Ag1 Ba2 Cl2 O2 (space group I4/mmm, #139) was studied in DFT-r2SCAN, where its ω_p equals 2.63 eV, its root-mean-square Fermi velocity equals 7.58 ×10⁵ m/s, its resistivity–mean free path product (ρλ) equals 54.0 ×10⁻¹⁶ Ω m², its lowest plasma frequency ω_p equals 0.05 eV, its highest plasma frequency ω_p in any direction equals 3.22 eV and its electrical resistivity times electron mean free path (ρ·λ) for transport along the best axis equals 36.0 ×10⁻¹⁶ Ω m².